Computed values

| Formula | Space group | System | Method | Remark | Result |
|---|---|---|---|---|---|
| FeAlN2 | P-4m2, tetragonal | temperature: 300 | DFT-r2SCAN | without scattering by spins | lattice thermal conductivity in its best direction at 300 K by the Boltzmann equation in r2SCAN 138.91 W/(m K); mean lattice thermal conductivity with one isotope of each element at 300 K by the Boltzmann equation in r2SCAN 139.12 W/(m K); lattice thermal conductivity along a at 300 K by the Boltzmann equation in r2SCAN 138.91 W/(m K); lattice thermal conductivity along b at 300 K by the Boltzmann equation in r2SCAN 138.91 W/(m K); lattice thermal conductivity along c at 300 K by the Boltzmann equation in r2SCAN 131.96 W/(m K) |
| Ba2PtSi3 | Fmmm, orthorhombic | - | DFT-r2SCAN | - | elastic constant (C44) 30.6 GPa; elastic constant (C55) 48.2 GPa; elastic constant (C66) 29.2 GPa |
| Mg2TaN3 | Cmc21, orthorhombic | - | DFT-HSE06 | - | calculated band gap 4.15 eV |
| PdAuZn10 | C2/m, monoclinic | - | PET-OMat-S (machine-learned potential) | - | lowest optical phonon at the zone centre (negative if imaginary) 42.82 cm⁻¹ |
| In4S2Te3Se | P1, triclinic | ε_biax = -1% in the (010) plane | vdW-DF-cx | - | calculated band gap 0.98 eV |
| D8m pentatungsten trisilicide | - | T = 300 K | DFT-r2SCAN | metallic, and in good metals electrons carry most of the heat; the lattice part leaves out scattering by electrons, so may be too high | lattice thermal conductivity (a) 12 W/(m K); lattice thermal conductivity (b) 12 W/(m K); lattice thermal conductivity (c) 13 W/(m K) |
| ordered GeTe0.5Se0.5 | Pmc21, orthorhombic | T = 300 K | r2SCAN+rVV10 | - | frequency below which heat is carried (50%) 59 cm-1; frequency below which heat is carried (90%) 118 cm-1 |
| KCrO3Cl (potassium chlorochromate) | P21/c, monoclinic | - | DFT-r2SCAN | - | mean electron mass 12.00 electron masses |
| HgCd2S3 | Cc, monoclinic | Ni incorporated on the Cd sublattice, at (0.5, 0.08, 0.5) on Wyckoff site 4a, growth optimized to form this defect | r2SCAN+rVV10 with HSE06 band edges | - | formation energy with Fermi level in mid gap 0.54 eV |
| Ba2Au2Sn | Immm, orthorhombic | ε_biax = +3% in the (100) plane | DFT-r2SCAN | - | lattice constant a 4.708 Å; lattice constant b 6.769 Å; lattice constant c 9.889 Å; density 8.295 g/cm³; mean distance to the nearest neighbour 3.168 Å; shortest distance from Ba to its first shell of neighbours 3.433 Å |
| Nb2W2O11 | R-3m, rhombohedral | - | HSE06+D3 | - | volume 15.6 Å³ per atom |
| MgO2 | Pa-3 | -4.5% biaxial strain in the (001) plane | DFT-r2SCAN | - | lowest optical phonon at the zone centre (negative if imaginary) 207.7 cm⁻¹ |